Simulation summary

triclinic K3ScO2I2 (P-1) by r²SCAN => ρ 2.99 g/cm³, atomisation energy per atom 4.15 eV per atom
hexagonal Zr2RuB (P63/mmc) by PET-MAD-S 1.6 (machine-learned potential) => bulk modulus 139 GPa
Pt (Fm-3m), -2.4% uniaxial strain along [110], other dimensions held by PW91 => density of states within about 0.2 eV of the Fermi energy 1.823 states/eV per atom, mean Fermi velocity ⟨vF⟩ 4.162 10⁵ m/s, strain-induced change in total energy 9.425 meV per atom, uniaxial stress σ (positive in tension) -9.092 GPa
24H-CdI2, free-standing 2D crystal, number of layers: 1 by PBE+D3(BJ) => CBM effective mass 0.47 m_e
monoclinic MoSSe (Pm), free-standing 2D crystal, number of layers: 2 by PBE+D3(BJ) => cleaving energy 0.58 J m⁻²
ε-ZrH2 by r²SCAN => enthalpy of formation -0.63 eV per atom; vs lab value: formation enthalpy -40.4 kcal/mol, or -0.584 eV/atom (single crystal, 298.15 K)
hexagonal LiI3 (P-62m), spin-restricted by r²SCAN+D4 => atomic volume 38.9 Å^3/atom
Ga3PN2 (I-4m2) by LDA (remark: doubtful: it includes the strain energy of another functional's geometry) => enthalpy of formation -0.41 eV per atom